Computed values

Task: estimate the r²SCAN+rVV10 with HSE06 band edges result for a tetragonal TiAl3 (112)/orthorhombic AlInN2 (010) [wurtzite (10-10)] stack (remark: this method failed a lab check: a barrier's change between two metals on one substrate).
Answer: electron barrier height 0.34 eV and hole barrier height 2.17 eV

Q: What does r²SCAN+rVV10 with HSE06 band edges give for Tl(0001) on InTaO4(010) (wolframite structure)?
A: The electron barrier height is 1.94 eV.

Q: What does r²SCAN+rVV10 with HSE06 band edges give for Fm-3m Ir(110) on F-43m ZnS(110) (remark: this method failed a lab check: a barrier's change between two metals on one substrate)?
A: The electron barrier height is 1.30 eV and the hole barrier height is 2.10 eV.

Task: estimate the r²SCAN with HSE06 band edges result for Au5Sn on AlGaN2(0001) (remark: this method failed its lab check).
Answer: electron barrier height 1.60 eV and hole barrier height 2.58 eV